Calculated properties

TiNb2N3 (P-6m2), point defect V_Nb[0] (site 3 of 3), supercell size: 48 atoms by r2SCAN => average nearest-neighbor outward relaxation at the defect site 0.056 Å, largest displacement of a host atom 0.100 Å
MoRuP2(10-13) slab (P63/mmc) by r2SCAN => work function Φ 4.85 eV
MAX-phase Ti2GeC by r2SCAN => Drude plasma energy ħΩ_p 4.72 eV, root-mean-square Fermi velocity 5.13 ×10⁵ m/s, product of electrical resistivity ρ and carrier mean free path λ 12.4 ×10⁻¹⁶ Ω m², ħω_p,min 4.17 eV, ωp,max 4.97 eV, resistivity × MFP along the best axis 11.4 ×10⁻¹⁶ Ω m²
C12H16O2 (P21/c) by r2SCAN+rVV10 => electron density-of-states effective mass 5.3 m_0, effective density of states in the conduction band at room temperature 3e+20 cm⁻³, CB1–CB2 separation 0.00 eV, hole effective mass 7.0 m_0, mh* (DOS) 9.8 m_0, valence-band effective DOS at room temperature 7.7e+20 cm⁻³
NbTcO4 (I41md) by r2SCAN => largest sphere-integrated spin magnetisation 1.03 Bohr magnetons, average spin splitting in the highest 1 eV of occupied states 0.105 eV, avg. spin splitting (CBM to CBM + 1 eV) 0.11 eV, energy of the lowest competing magnetic order relative to the lowest altermagnetic order 47 meV per magnetic atom
HfZrGa (P63/mmc) by PBEsol => N(E) within ~0.2 eV of EF 0.927 states/eV per atom, VRH shear modulus G 61.16 GPa, E_Hill 157.1 GPa, elastic tensor component C11 204.9 GPa, elastic tensor component C12 101.7 GPa, elastic tensor component C13 67.97 GPa
PbYbF7 (P21) by r2SCAN => ytterbium 4f occupation number per atom 13, mean energy of the filled ytterbium 4f states measured from the valence band edge -1.07 eV, fluorine 2p occupation number per atom 5.5, mean energy of the filled fluorine 2p states measured from the valence band edge -2.77 eV
Cs2KPaSe4 (P2/m) by r2SCAN+rVV10 => me* 7.30 m_0
Al3ScO6 (R-3) by r2SCAN => me* 0.48 m_0
aluminum vanadate (P-1), point defect Al_V, on the 2i (0.2, 0.1, 0.84) site by r2SCAN with HSE06 band edges (remark: further charges may be stable) => zero-phonon energy for hole capture at a centre of charge -2 2.55 eV, dFC (hole capture, initial charge state -2) 0.87 eV, average phonon energy ⟨ħω⟩ for hole trapping at a defect of charge -2 54 meV, Huang–Rhys factor (lower bound) for hole capture in the -2 charge state 16.2, classical hole capture barrier from the configuration coordinate diagram (initial charge -2) 0.81 eV, luminescence peak if a centre of charge -2 captures a hole radiatively 1.68 eV
bismuth telluride (P-3m1) by r2SCAN+rVV10 => Bi-projected ⟨ωph⟩ 69 cm-1, Te-projected ⟨ωph⟩ 89 cm-1
Fe15Ni (Pm-3m) by r2SCAN => Re(ε) at 633 nm -2.0, imaginary part of the dielectric function at 633 nm 19
Rb2NpO4(O2) (Immm) by r2SCAN => volume 19.3 Å3/atom
Mg4Zr (I4/mmm) by r2SCAN => width of the hyperbolic frequency range 0.00 eV, mean ε2 over 800–2500 nm (interband only, no Drude term) 45
VRh (P2/m), +2% biaxial strain parallel to (001) by WC => N(E) within ~0.2 eV of EF 0.792 states/eV per atom
yttrium oxyselenide (P-3m1) by r2SCAN+rVV10 => theoretical density 5.59 g cm⁻³, energy relative to competing phases -94 meV/atom, cohesive energy per atom 6.87 eV/atom